Simulation summary

When scandium gallium oxide (Sc3GaO6) (No. 148) is calculated with r2SCAN+U, the volume of the unit cell (hexagonal axes, 60 atoms) is 681.6 Å³.